Ca-Y-Cu compound CaYCu₃ (space group Cmcm) / DFT-r2SCAN / width of hyperbolic range 0.00 eV / mean interband ε2 from 800 to 2500 nm 41
sodium lithium lead selenide NaLiPbSe₂ (space group C2/m) / DFT-HSE06 / calculated least direct gap 2.20 eV / calculated band gap with spin-orbit coupling 1.88 eV / calculated least direct gap with spin-orbit coupling 1.98 eV
ferrous pseudobrookite (FeO₅Ti₂), at 300 K / r2SCAN+U / median free path (heat carriers) 54 nm / median speed (heat carriers) 3.7 km/s / median lifetime (heat carriers) 11 ps
cesium lead cobalt fluoride Cs₂PbCo₃F₁₂ (space group P1̄) / r2SCAN+U / net spin moment (with spin-orbit coupling) 3.00 μB per formula unit
Y-Zn compound YZn₅ (space group P6/mmm) / DFT-r2SCAN / plasma frequency 5.31 eV / rms Fermi velocity 7.89 ×10⁵ m/s / resistivity times mean free path 14.2 ×10⁻¹⁶ Ω m² / lowest plasma frequency 5.08 eV / highest plasma frequency 5.75 eV / resistivity times mean free path along best axis 13.0 ×10⁻¹⁶ Ω m²
calcium manganese fluoride CaMnF₆ (space group R3̄) / r2SCAN+U / mean on site force constant (Ca) 136 N/m / mean on site force constant (Mn) 669 N/m / mean on site force constant (F) 148 N/m
W-Pt compound WPt₁₂ (space group Im3̄) / DFT-r2SCAN / density 20.39 g/cm³ / energy above competing phases 70 meV/atom / cohesive energy 5.93 eV/atom / states at Fermi level 1.04 per eV per atom
RbCaYBr6 (space group P-31c) / r2SCAN+rVV10 shifted to the HSE06 gap / onset of direct absorption at 1 per μm 5.82 eV / calculated onset above band gap 0.02 eV / onset of direct absorption at 10 per μm 5.91 eV / direct absorption at 589 nm 0.00 per μm / efficiency of an ideal solar cell 0.5 μm thick by direct absorption 0.0 %
BaTiO₃/BiAl₀.₅Sc₀.₅O₃ interface (substrate: BaTiO₃(001)) / a dielectric-dependent hybrid with spin–orbit coupling (remark: this method failed a lab check: barrier for electrons) / electron barrier from the first layer into the second 0.515 eV
Y-Mg-Rh-Sn compound YMg₂Rh₄Sn (space group R3̄m) / DFT-r2SCAN / reflectance (450 nm) 49 % / reflectance (550 nm) 53 % / reflectance (633 nm) 51 % / reflectance (650 nm) 53 %
GeMgN₂ (space group Cm) / r2SCAN with HSE06 band edges / p type limit above valence band 0.87 eV / n type limit below conduction band 0.42 eV
AlCs₄Cu₅F₂₄Na₂ (space group P1̄) / r2SCAN+U / volume 15.1 Å³/atom
wolframite-type MgWO4 (space group P2/c), self-trapped hole / DFT-r2SCAN / trapping energy 0.71 eV / level above valence band 1.91 eV / distortion energy 1.20 eV / hopping barrier 0.22 eV
potassium magnesium manganese chloride K₃MgMn₂Cl₉ (space group P3̄m1) / DFT-HSE06 / calculated least direct gap 5.51 eV
C₃H₅LiO₂ (space group P2₁/c) / r2SCAN+rVV10 / mean phonon frequency (Li) 435 cm-1 / mean phonon frequency (H) 1634 cm-1 / mean phonon frequency (C) 830 cm-1 / mean phonon frequency (O) 497 cm-1
Ir₃Si₄(100) (Pnma)/SrHfO₃(010) (Pnma), coincidence cell 2 / r2SCAN+rVV10 (remark: this method failed a lab check: work of separation) / work of separation 1.81 J/m²